Within DFT-PBEsol, ZrPtSn (F-43m) is found to have a cell volume of 254.4 Å³ and a number of atoms in the cell of 12.
Within DFT-r2SCAN, tetragonal SrIn₆Sn₂ (P4/mmm) is found to have a unit cell volume (Z = 1) of 258.9 Å³.
triclinic PtTeSeS₃ (P1̄) was studied in r2SCAN+rVV10, where its unit cell volume (Z = 2) equals 271.1 Å³ and its volume per atom equals 22.59 Å³.
Within PET-MAD-S 1.6 (machine-learned potential), orthorhombic WIn₂AsO₈ (Cmmm) is found to have a unit cell volume of 283.8 Å³, a number of atoms in the cell of 24 and a volume per atom of 11.83 Å³.
Within DFT-r2SCAN, orthorhombic Sc₃Pd₄Zn₄ (Immm) is found to have a unit cell volume of 378.0 Å³ and a number of atoms in the cell of 22.
monoclinic MgCdH₂O₂F₂ (Pm) was studied in DFT-PBEsol, where its volume of the unit cell equals 80.33 Å³ and its number of formula units Z equals 1.
PaMn2 (I4/mmm) was studied in DFT-r2SCAN, where its unit cell volume (Z = 2) equals 110.6 Å³.
BaSr4N2S2 (C2/m) was studied in DFT-HSE06, where its volume of the unit cell equals 468.2 Å³ and its number of atoms in the cell equals 18.
Within SCAN, tetragonal Ti₂Rh (I4/mmm) is found to have a unit cell volume of 90.75 Å³, a number of formula units Z of 2 and a volume per atom of 15.12 Å³.
Within MACE-MPA-0 (machine-learned potential), IrIn2 (Fm-3m) is found to have a cell volume V of 262.9 Å³ and a number of atoms in the cell of 12.
Within DFT-r2SCAN, orthorhombic Fe₆CoRh₅ (Immm) is found to have a cell volume V of 314.4 Å³, a number of formula units Z of 2 and a volume per atom of 13.10 Å³.
double perovskite Ba₂TmNbO₆ was studied in DFT-PBE, where its unit cell volume equals 604.0 Å³ and its number of formula units Z equals 4.
Within DFT-r2SCAN, monoclinic Ga₂Al₂B₂Sb₅P (C2) is found to have a volume of the conventional unit cell of 569.6 Å³, a number of atoms in the cell of 24 and a volume per atom of 23.73 Å³.
cubic Li₂CuBi (Fm3̄m) was studied in PET-OMat-S (machine-learned potential), where its volume of the unit cell (16 atoms) equals 274.6 Å³.
tetragonal CsKAl₂Pb₂ (P4mm) was studied in DFT-PBEsol, where its unit cell volume (6 atoms) equals 202.1 Å³.
Within DFT-r2SCAN, Sr2MnO2F2 (I4/mmm) (remark: not the ground state) is found to have a unit-cell volume (14 atoms) of 202.5 Å³ and a volume per atom of 14.46 Å³.